Calculated properties

At the r2SCAN level, Au1 Rh1 Ta1 Zn1 (P4mm, tetragonal) shows a mean atomic volume of 15 A^3/atom.

At the r2SCAN level, As3 Au1 Ca2 Cu4 (P4̄m2, tetragonal) (+1.2% biaxial strain in the (001) plane) shows a near-Fermi-level density of states (DOS, window half-width ≈ 0.2 eV) of 0.314 states/eV per atom and a mean in-plane stress (negative in compression) of 1.083 GPa.

According to r2SCAN, Ni5 Zr1 (Cmmm, orthorhombic) has a saturation magnetization of 0.18 T and a spin polarization at E_F of -49 %.

At the r2SCAN shifted to the HSE06 gap level, Cs2 K3 O6 Os1 (C2/m, monoclinic) shows a theoretical excess of the optical onset over the energy gap of 0.04 eV, an absorption threshold for vertical transitions at α = 10 μm⁻¹ of 1.47 eV, a direct absorption coefficient at 589 nm of 0.00 per μm and a theoretical maximum power conversion efficiency of a 0.5 μm thick solar cell from direct absorption of 15.7 %.

At the HSE06 level, Cl8 Rb2 V3 (C2/m, monoclinic) shows a theoretical minimum direct band gap of 4.18 eV.

According to r2SCAN, a Ga1 Mn5 Se8(111) slab (F4̄3m, cubic) (Mn termination above 3 Se) has a work function of 5.8 eV.

According to r2SCAN, In2 Ir1 La3 Mg3 (P6̄2m, hexagonal) has a mean atomic volume of 27 A^3/atom.

At the r2SCAN level, Pt3 Zn1 Zr2 (P4mm, tetragonal) shows a DOS(E_F) of 0.37 per eV per atom.